Simulation summary

r²SCAN gives orthorhombic PrFeSi₂ (Cmcm, #63) (remark: With all its spins parallel, the crystal lies 9.0 meV per spin above this order in r2SCAN, which is far less than in the model. So its spins don't follow the model, and none of these values can be relied on) a Weiss temperature neglecting the 4f magnetic moments of -498 K.